Calculated properties

DFT (r2SCAN) predicts that monoclinic CsKLi₂ZrSe₄ (P2) has a unit-cell volume of 279.2 Å³ and a number of formula units Z of 1.